DFT results

r²SCAN gives NbIn<sub>2</sub> (P4/mmm) a Re ε<sub>r</sub> at 633 nm wavelength of 8.7 and an imaginary relative permittivity (2nk) at 633 nm of 18.
r²SCAN gives Ti<sub>3</sub>Nb<sub>2</sub>B<sub>6</sub> (Cmmm) a Re ε<sub>r</sub> at 633 nm wavelength of 6.7 and an imaginary relative permittivity (2nk) at 633 nm of 18.
r²SCAN gives Zr<sub>3</sub>RhZn<sub>2</sub> (P4/mmm) a Re ε<sub>r</sub> at 633 nm wavelength of -6.4 and an imaginary relative permittivity (2nk) at 633 nm of 24.
r²SCAN gives Sr<sub>2</sub>Ga<sub>5</sub>Al<sub>3</sub> (P-4m2) a Re ε<sub>r</sub> at 633 nm wavelength of 5.2 and an imaginary relative permittivity (2nk) at 633 nm of 29.